[r2SCAN with HSE06 band edges] HfNi2Ga on ZnSe(110) (remark: this method failed its lab check): barrier height ΦBn = 0.89 eV, barrier height ΦBp = 1.40 eV
[r²SCAN] Zr2NiSb (#11): N(EF) with SOC = 0.73 per eV per atom
[HSE06+SOC] MgZn2P2 (#164): S (undoped, τ ∝ 1/DOS, 600 K) = -790 μV K⁻¹, S (undoped, τ ∝ 1/DOS, 900 K) = -517 μV K⁻¹
[r²SCAN] Al4SnO7 (Pmn21) (remark: signs depend on the cell's orientation): ionic Pockels tensor component r33^ion = -2.35 pm/V, ionic Pockels tensor component r42^ion = -1.53 pm/V, ionic Pockels tensor component r13^ion = -1.29 pm/V, ionic Pockels tensor component r51^ion = -1.28 pm/V, ionic Pockels tensor component r23^ion = -1.16 pm/V
[r2SCAN+rVV10] palladium diselenide (PdSe2) (#14), T = 600 K: Λ_median of heat-carrying phonons = 24 nm, median vg (heat carriers) = 2.3 km/s, median lifetime of heat-carrying phonons = 9.9 ps
[r2SCAN+SOC] Na3Ca2TaO6 (#70), n-type conduction: Seebeck coefficient S at T = 600 K and doping concentration 1e+18 cm⁻³ = -675 μV K⁻¹, Seebeck coefficient S at T = 600 K and doping concentration 1e+19 cm⁻³ = -477 μV K⁻¹, Seebeck coefficient S at T = 600 K and doping concentration 1e+20 cm⁻³ = -286 μV K⁻¹, Seebeck coefficient S at T = 600 K and doping concentration 1e+21 cm⁻³ = -124 μV K⁻¹
[HSE] CsPr(CO3)2 (#2) (remark: 4f levels left out): calculated band gap = 6.46 eV
[r²SCAN] LaY5Mg4 (P4/mmm): single-crystal elastic constant C11 = 55.4 GPa, single-crystal elastic constant C12 = 28.0 GPa, single-crystal elastic constant C13 = 33.9 GPa, single-crystal elastic constant C33 = 42.6 GPa, single-crystal elastic constant C44 = 39.1 GPa, single-crystal elastic constant C66 = 37.4 GPa
[a calculation of effective masses (r2SCAN on HSE06's structure, without spin-orbit coupling)] Hf3SnO8 (#1): electron density-of-states effective mass = 1.39 m0, hole density-of-states effective mass = 6.17 m0, average hole effective mass = 2.97 m0, closest approach in energy of the next band to the lowest conduction band in the vicinity of the CBM = 0.92 eV, smallest principal value of the conduction-band effective mass tensor = 0.92 m0, m*e along the heaviest axis = 2.92 m0
[r²SCAN] V3Ir on Ge(001): interfacial energy = 1.15 J m-2
[r2SCAN0] Sr3In3Ge2NbO14 (#150): calculated band gap = 5.51 eV
[HSE] CeNiV2O8 (#164): calculated band gap = 3.08 eV
[SG4] Ni2In3 (#164), under uniaxial strain of -1.2% in the [0001] direction (remark: doubtful): strain energy per atom = 1.650 meV/atom
[HSE] bixbyite indium sesquioxide, Ti–Ga defect pair (Ti(In)–Ga(In)): total magnetic moment in charge state +2 = 1 μB, total magnetic moment in charge state +1 = 0 μB
[r²SCAN] Nb6FeRu (#139): single-crystal elastic constant C11 = 276 GPa, single-crystal elastic constant C12 = 169 GPa, single-crystal elastic constant C13 = 134 GPa, single-crystal elastic constant C33 = 296 GPa, single-crystal elastic constant C44 = 57.4 GPa, single-crystal elastic constant C66 = 68.1 GPa
[HSE06+SOC] La2Pt2O7 (#227), n-type conduction: Seebeck coefficient S at T = 600 K and doping concentration 1e+18 cm⁻³ = -631 μV K⁻¹, Seebeck coefficient S at T = 600 K and doping concentration 1e+19 cm⁻³ = -434 μV K⁻¹, Seebeck coefficient S at T = 600 K and doping concentration 1e+20 cm⁻³ = -241 μV K⁻¹, Seebeck coefficient S at T = 600 K and doping concentration 1e+21 cm⁻³ = -87 μV K⁻¹
[r2SCAN+rVV10] KErS2 (#166): ΔHf = -2.21 eV per atom
[GGA-PBEsol] BaPtWO6 (P312): bulk modulus = 97 GPa
[r2SCAN+SOC] ScAs3S6 (P21/m) (remark: The undoped crystal's own electrons and holes change the coefficient by 10 μV/K or more up to 10¹⁸ per cm³ at 600 K and up to 10¹⁹ at 900 K, and the second set's often at heavier doping and lower temperature too. Those values, of which some even have their sign reversed, hang on the gap, and on giving electrons and holes the same relaxation time. r2SCAN usually makes a gap too narrow. HSE06 gives these bands a gap of 1.25 eV): Seebeck coefficient S of the undoped material in its most conductive direction at 600 K = -476 μV K⁻¹, Seebeck coefficient S of the undoped material in its most conductive direction at 900 K = -327 μV K⁻¹, Seebeck coeff. (intrinsic, 2nd most conductive direction, 600 K) = 74 μV K⁻¹, Seebeck coeff. (intrinsic, 2nd most conductive direction, 900 K) = 34 μV K⁻¹, Seebeck coefficient S of the undoped material at 900 K along the principal axis of lowest conductivity = 53 μV K⁻¹
[r2SCAN+rVV10] Pb3Sn2Se5 (100) (#71), film thickness 8.5 Å: surface ionization energy = 4.61 eV
[r²SCAN] Sr2LaPd9 (#194): perceptual lightness L* = 79, color coordinate a* = 1, b* value = 2, CIELAB chroma C* = 2
[r²SCAN] TlBiP2Se6 (P21): G-modulus = 9 GPa, elastic modulus (E) = 22 GPa
[r²SCAN] Mg6In2N (#123): basal-plane resistivity due to electron-phonon scattering at 300 K = 11.82 μΩ-cm, c-axis ρe-ph at 300 K = 16.20 μΩ-cm, dimensionless electron–phonon coupling λel-ph = 0.337, mean free path of electrons at 300 K = 12.55 nm
[HSE] Cs8P2S (#71): calculated smallest direct band-gap energy Eg,dir = 1.42 eV, calculated energy gap including spin-orbit interaction = 1.14 eV
[r²SCAN] Na2RhH2F8 (#12): minimum hydrogen–fluorine bond distance d_min = 0.96 Å, minimum rhodium–fluorine bond distance d_min = 1.90 Å, minimum sodium–fluorine bond distance d_min = 2.35 Å
[HSE] BaGeAs2O8 (C2/m), +1% biaxial strain in the (001) plane, other dimensions held (remark: without LO-TO splitting): top zone-centre optical mode = 954 1/cm
[DFT-LDA] ordered AuCd0.5Zn0.5 (#123): ΔHf = -0.23 eV per atom
[r²SCAN] Hf2Mn4Al3C3 (#15): V/N = 12.5 Å³/atom
[r²SCAN] sodium bisulfide (NaSH) (#11): RMS atomic displacement (S, a axis, 298 K) = 0.145 Å, root-mean-square displacement of sulfur atoms along b at 298 K = 0.155 Å, S c-axis RMS displacement at 298 K = 0.149 Å
[r2SCAN with HSE06 band edges] Rb2ThF6 (#189), Y-on-Th substitution, under the most favorable growth conditions for the defect (remark: further charges may be stable): formation energy at the VBM for charge state 0 = 0.28 eV, formation energy at the VBM for charge state -1 = 3.22 eV
[HSE] SnGe8Si3 (#25), neutral Si monovacancy (site 2 of 3), 24-atom host supercell, chemical potentials taken from the elemental phases (remark: doubtful: it includes the strain energy of another functional's geometry): E_form = 3.29 eV
[r²SCAN] Ba3Nb2O8 (01-15) (#148): surface energy σ = 0.56 J m-2